DFT results

Compound  Symmetry  Theory  Volume [Å³/atom]
Hg3Cu  I4/mmm  PET-MAD-S 1.6 (machine-learned potential)  20.1
ScRhIn2  I4/mmm  r2SCAN meta-GGA  19.7